DFT-PBE run on Ba2BrEuI5 in No. 1 finished: cell volume = 495.0 Å³, number of atoms in the cell = 9, volume per atom = 55.00 Å³